Q: What does r2SCAN give for Au5CdGd (I-4m2)?
A: The total spin moment is 7.3 μB/formula unit.

Q: What does r2SCAN give for MnPtCuNi5 (Pmmm) (remark: another spin order may be lower)?
A: The total spin moment is 7.63 μB/formula unit.

Q: What does SCAN+rVV10 give for CsK2O2Rh (I4/mmm) (remark: another spin order may be lower)?
A: The total spin moment is 2.00 μB/formula unit.

Task: estimate the r2SCAN result for AlCaGeH (P4/nmm).
Answer: total spin moment 0.00 μB/formula unit